SnGe6Se8 in R-3 by r2SCAN+rVV10 → shear modulus 15.1 GPa, Young's modulus 38.1 GPa, Poisson ratio 0.26, density 5.07 g/cm³, hydrostatic bulk modulus 22.5 GPa, universal anisotropy index 4.8
AlInSr3O6 in R-3c by r²SCAN → shear modulus 72.2 GPa, Young's modulus 181 GPa, Poisson ratio 0.26, density 5.59 g/cm³, hydrostatic bulk modulus 122 GPa, universal anisotropy index 0.47
Mg2TeSe in I-42d by r2SCAN+rVV10 → shear modulus 15.0 GPa, Young's modulus 40.5 GPa, Poisson ratio 0.35, density 3.59 g/cm³, hydrostatic bulk modulus 44.3 GPa, universal anisotropy index 1.2
Rh2NbZr3 in P4/mmm by r²SCAN → shear modulus 34.1 GPa, Young's modulus 95.2 GPa, Poisson ratio 0.40, density 8.57 g/cm³, hydrostatic bulk modulus 155 GPa, universal anisotropy index 4.4
ZrTiC in Imma by r²SCAN → shear modulus 76 GPa, Young's modulus 192 GPa
GdFeO3-type PaNaO3 by r2SCAN+rVV10 → shear modulus 57 GPa, Young's modulus 141 GPa
TaTe3 in P21/m by r2SCAN+rVV10 → shear modulus 17.3 GPa, Young's modulus 43.6 GPa, Poisson ratio 0.26, density 8.28 g/cm³, hydrostatic bulk modulus 26.3 GPa, universal anisotropy index 1.7
Zn6AgNb in P4/mmm by r²SCAN → shear modulus 44.4 GPa, Young's modulus 118 GPa, Poisson ratio 0.33, density 8.27 g/cm³, hydrostatic bulk modulus 116 GPa, universal anisotropy index 1.3
CoSr2NaN3 in P21/m by r²SCAN → shear modulus 25 GPa, Young's modulus 63 GPa
Al2CaO4 in P21/m by r2SCAN+rVV10 → shear modulus 102 GPa, Young's modulus 256 GPa
Al8Fe4Sr in I4/mmm by r²SCAN → shear modulus 76.5 GPa, Young's modulus 181 GPa, Poisson ratio 0.19, density 4.38 g/cm³, hydrostatic bulk modulus 96.2 GPa, universal anisotropy index 0.37
Mn3Si4O12 in P-1 by r2SCAN+U+rVV10 → shear modulus 38 GPa, Young's modulus 97 GPa
GaBiO3 in R3c by r²SCAN → shear modulus 39 GPa, Young's modulus 106 GPa
Ru6LaGe3Si in P-6m2 by r²SCAN → shear modulus 91.2 GPa, Young's modulus 238 GPa, Poisson ratio 0.30, density 9.63 g/cm³, hydrostatic bulk modulus 202 GPa, universal anisotropy index 0.20
Zr2C in P-3m1 by r2SCAN+rVV10 → shear modulus 53 GPa, Young's modulus 139 GPa
TaZr7O16 in P1 by r²SCAN → shear modulus 105 GPa, Young's modulus 272 GPa
ZnRuBa2N in P4/mmm by r2SCAN+rVV10 → shear modulus 30.6 GPa, Young's modulus 78.9 GPa, Poisson ratio 0.29, density 6.10 g/cm³, hydrostatic bulk modulus 55.6 GPa, universal anisotropy index 3.8
EuKSi in Cmcm by r2SCAN+rVV10 → shear modulus 10 GPa, Young's modulus 25 GPa
Ga2Co3Nb in P4/mmm by r²SCAN → shear modulus 82.8 GPa, Young's modulus 212 GPa, Poisson ratio 0.28, density 8.93 g/cm³, hydrostatic bulk modulus 158 GPa, universal anisotropy index 1.1
FeSi-type ZrSb by r2SCAN+rVV10 → shear modulus 64 GPa, Young's modulus 161 GPa
In31AsN32 in Pm-3m by r²SCAN → shear modulus 109 GPa, Young's modulus 272 GPa
SnZnZr6 in P-6m2 by r²SCAN → shear modulus 45 GPa, Young's modulus 117 GPa
GaCoSc in P-62m by r²SCAN → shear modulus 59 GPa, Young's modulus 148 GPa
Al3Mn4Ti2C3 in C2/c by r²SCAN → shear modulus 105 GPa, Young's modulus 247 GPa, Poisson ratio 0.17, density 5.02 g/cm³, hydrostatic bulk modulus 126 GPa, universal anisotropy index 0.14